When CaIn2SiGe [C2/m] is calculated with HSE06 hybrid DFT, the calculated band gap is 0.00 eV.

When Ba2HFI2 [P21/m] (2 + 2 superlattice) is calculated with WC (remark: doubtful), the hole mass (harmonic mean over directions) is 1.377 m_e.

We ran r2SCAN+rVV10 on SrCd2Br6 [C2/m] and found that its electron mass within layers is 0.37 m_e, its electron density of states mass is 0.40 m_e, its effective density of conduction states at 300 K is 6.4e+18 per cm³, its distance to the next conduction band is 0.67 eV, its hole mass is 2.1 m_e and its hole mass within layers is 2.3 m_e.

When AcNaSe₂ [R3̄m] is calculated with HSE06 hybrid DFT, the calculated band gap is 3.06 eV.

We ran HSE06 + spin-orbit coupling on the Si₀.₈₇₅Ge₀.₀₆₂₅Sn₀.₀₆₂₅/silicon heterojunction on Si(001) and found that its electron barrier from the first layer into the second is 0.00223 eV, its hole barrier from the first layer into the second is 0.299 eV, its calculated first layer's gap is 0.822 eV and its calculated second layer's gap is 1.12 eV.

We ran rev-vdW-DF2 on BaCsH₆Ir [F4̄3m] and found that its mean electron effective mass is 1.06 m_e.

When Au₂GaSi₂ [P2₁/m] is calculated with r2SCAN meta-GGA, the density is 8.98 g/cm³, the energy above competing phases is 18 meV/atom, the cohesive energy is 3.88 eV/atom and the states at Fermi level is 0.21 per eV per atom.

When CsF₆KTc [P3̄1c] is calculated with r2SCAN meta-GGA, the electrons per atom (filled shells, F 2p) is 5.6 and the band centre from the valence band top (filled shells, F 2p) is -3.90 eV.